rhombohedral Al4ZnAs4Se [R3m]
functional: HSE06
volume of the unit cell (hexagonal axes, Z = 3): 689.7 Å³